{"compound": "C18H24CuN2O16S2", "space_group": "P-1", "method": "r2SCAN+rVV10", "formation energy [eV per atom]": -0.59}
{"compound": "Bi3SbSeTe5", "space_group": "R3m", "system": "external pressure of 0.5 GPa", "method": "DFT (LDA)", "volume [Å³ per atom]": 31.1}
{"compound": "Na4PuMo4O16", "space_group": "I41/a", "method": "r2SCAN+U", "field gradient Vzz (Na) [×10²¹ V/m²]": 1.05, "field gradient's asymmetry (Na)": 0.46, "quadrupole coupling size (Na) [MHz]": 2.64, "highest NQR line (Na) [MHz]": 1.37, "field gradient Vzz (Mo) [×10²¹ V/m²]": 3.98, "field gradient's asymmetry (Mo)": 0.98}
{"compound": "NaCa2IO6", "space_group": "P21/c", "method": "G0W0 with spin-orbit coupling", "calculated band gap [eV]": 5.79}
{"compound": "Ba2SrMoO6", "space_group": "P21/c", "method": "DFT (r2SCAN)", "density [g/cm³]": 5.83, "energy above competing phases [meV/atom]": -16, "cohesive energy [eV/atom]": 5.72}
{"compound": "Fm-3m Co2FeSi(110) on R-3m Ba3V2O8(01-12)", "method": "r2SCAN+rVV10", "remark": "this method failed a lab check: work of separation", "work of separation [J/m²]": 0.85}
{"compound": "C24H24N4O4Si", "space_group": "P-1", "method": "r2SCAN+rVV10", "mean Bader basin volume (N) [Å³]": 14.2, "mean Bader basin volume (H) [Å³]": 6.6, "mean Bader basin volume (Si) [Å³]": 2.7, "mean Bader basin volume (C) [Å³]": 10.1, "mean Bader basin volume (O) [Å³]": 16.3}
{"compound": "Na5Y4Si4O16F", "space_group": "I-4", "system": "p-type conduction", "method": "r2SCAN+SOC", "remark": "The holes are so heavy that they may hop rather than move in bands, which the calculation assumes", "Seebeck coefficient at 900 K (doping 1e+18 per cm³) [μV/K]": 871, "Seebeck coefficient at 900 K (doping 1e+19 per cm³) [μV/K]": 673, "Seebeck coefficient at 900 K (doping 1e+20 per cm³) [μV/K]": 474, "Seebeck coefficient at 900 K (doping 1e+21 per cm³) [μV/K]": 276}